Simulation summary

monolayer PtSe2 on Au(100) / r2SCAN+rVV10 / unrelaxed work of separation W_sep 0.884 J/m² / out-of-plane spacing between the 2D layer and the electrode 2.54 Å / WF of the contact 5.188 eV / vacuum level shift on adding the 2D layer -0.252 eV
WSi₂(110)–ML PtSe₂ interface / r2SCAN+rVV10 / unrelaxed work of separation W_sep 1.213 J/m² / out-of-plane spacing between the 2D layer and the electrode 2.581 Å / WF of the contact 4.266 eV / vacuum level shift on adding the 2D layer 0.624 eV
Ta(110)–ML TiS₃ interface / r2SCAN+rVV10 (remark: the sheet didn't stay whole) / unrelaxed work of separation W_sep 6.54 J/m² / out-of-plane spacing between the 2D layer and the electrode 1.90 Å / WF of the contact 4.99 eV / vacuum level shift on adding the 2D layer -0.185 eV
TaC(100)–ML InSe interface / r2SCAN+rVV10 / unrelaxed work of separation W_sep 0.550 J/m² / out-of-plane spacing between the 2D layer and the electrode 3.07 Å / WF of the contact 3.60 eV / vacuum level shift on adding the 2D layer 0.541 eV
Ir(110)–ML MoTe₂ interface / r2SCAN+rVV10 / unrelaxed work of separation W_sep 1.76 J/m² / out-of-plane spacing between the 2D layer and the electrode 2.37 Å / WF of the contact 4.97 eV
monolayer TiS3 on Pb(111) / r2SCAN+rVV10 / unrelaxed work of separation W_sep 0.500 J/m² / out-of-plane spacing between the 2D layer and the electrode 3.23 Å / WF of the contact 3.81 eV / vacuum level shift on adding the 2D layer 1.13 eV
VS₂–ML antimonene interface / r2SCAN+rVV10 / unrelaxed work of separation W_sep 0.308 J/m² / out-of-plane spacing between the 2D layer and the electrode 3.23 Å / WF of the contact 5.67 eV / vacuum level shift on adding the 2D layer -0.808 eV
Ti₂CCl₂–ML BiOCl interface / r2SCAN+rVV10 / unrelaxed work of separation W_sep 0.228 J/m² / out-of-plane spacing between the 2D layer and the electrode 3.165 Å / WF of the contact 4.605 eV / vacuum level shift on adding the 2D layer 0.056 eV
Zr(0001)–ML GaSe interface / r2SCAN+rVV10 (remark: the sheet didn't stay whole) / unrelaxed work of separation W_sep 4.457 J/m² / out-of-plane spacing between the 2D layer and the electrode 2.209 Å / WF of the contact 4.329 eV / vacuum level shift on adding the 2D layer 0.813 eV
CuZn(110)–ML WS₂ interface / r2SCAN+rVV10 / unrelaxed work of separation W_sep 0.503 J/m² / out-of-plane spacing between the 2D layer and the electrode 2.601 Å / WF of the contact 4.743 eV / vacuum level shift on adding the 2D layer -0.335 eV
monolayer α-In2Se3 (octahedral In down) on Ru(11-20) / r2SCAN+rVV10 (remark: the sheet didn't stay whole) / unrelaxed work of separation W_sep 4.917 J/m² / out-of-plane spacing between the 2D layer and the electrode 1.307 Å / WF of the contact 4.461 eV / vacuum level shift on adding the 2D layer -0.268 eV
Mg(0001)–ML MoSi₂N₄ interface / r2SCAN+rVV10 / unrelaxed work of separation W_sep 0.212 J/m² / out-of-plane spacing between the 2D layer and the electrode 3.84 Å / WF of the contact 3.89 eV / vacuum level shift on adding the 2D layer -0.243 eV
V(110)–ML WSi₂N₄ interface / r2SCAN+rVV10 / unrelaxed work of separation W_sep 1.084 J/m² / out-of-plane spacing between the 2D layer and the electrode 2.278 Å / WF of the contact 5.111 eV / vacuum level shift on adding the 2D layer -1.784 eV
Cr(110)–ML SnS interface / r2SCAN+rVV10 (remark: the sheet didn't stay whole) / unrelaxed work of separation W_sep 4.41 J/m² / WF of the contact 4.98 eV / vacuum level shift on adding the 2D layer -0.535 eV
ZrTe₂–ML ZrNCl interface / r2SCAN+rVV10 / unrelaxed work of separation W_sep 0.209 J/m² / out-of-plane spacing between the 2D layer and the electrode 3.53 Å / WF of the contact 5.04 eV / vacuum level shift on adding the 2D layer -0.105 eV
Pb(100)–ML WS₂ interface / r2SCAN+rVV10 / unrelaxed work of separation W_sep 0.346 J/m² / out-of-plane spacing between the 2D layer and the electrode 3.32 Å / WF of the contact 3.98 eV / vacuum level shift on adding the 2D layer 0.338 eV
Au(111)–ML phosphorene interface / r2SCAN+rVV10 / unrelaxed work of separation W_sep 0.895 J/m² / out-of-plane spacing between the 2D layer and the electrode 2.636 Å / WF of the contact 5.268 eV / vacuum level shift on adding the 2D layer -0.531 eV
monolayer MoS2 on Cr(110) / r2SCAN+rVV10 / unrelaxed work of separation W_sep 2.051 J/m² / out-of-plane spacing between the 2D layer and the electrode 2.088 Å / WF of the contact 5.116 eV / vacuum level shift on adding the 2D layer -0.184 eV
monolayer antimonene on Al(111) / r2SCAN+rVV10 / unrelaxed work of separation W_sep 0.563 J/m² / out-of-plane spacing between the 2D layer and the electrode 2.78 Å / WF of the contact 4.075 eV
graphite–ML SnS₂ interface / r2SCAN+rVV10 / unrelaxed work of separation W_sep 0.296 J/m² / out-of-plane spacing between the 2D layer and the electrode 3.40 Å / WF of the contact 4.41 eV / vacuum level shift on adding the 2D layer 0.783 eV
TaSe₂–ML GaS interface / r2SCAN+rVV10 / unrelaxed work of separation W_sep 0.251 J/m² / out-of-plane spacing between the 2D layer and the electrode 3.398 Å / WF of the contact 5.612 eV / vacuum level shift on adding the 2D layer -0.179 eV
Ag(111)–ML InSe interface / r2SCAN+rVV10 / unrelaxed work of separation W_sep 0.587 J/m² / out-of-plane spacing between the 2D layer and the electrode 2.68 Å / WF of the contact 4.36 eV / vacuum level shift on adding the 2D layer -0.0688 eV
Ca₂N–ML MoSe₂ interface / r2SCAN+rVV10 / unrelaxed work of separation W_sep 1.50 J/m² / out-of-plane spacing between the 2D layer and the electrode 2.66 Å / WF of the contact 3.58 eV / vacuum level shift on adding the 2D layer 0.849 eV
monolayer α-In2Se3 (tetrahedral In down) on Rh(111) / r2SCAN+rVV10 / unrelaxed work of separation W_sep 1.215 J/m² / out-of-plane spacing between the 2D layer and the electrode 2.235 Å / WF of the contact 5.229 eV / vacuum level shift on adding the 2D layer 0.639 eV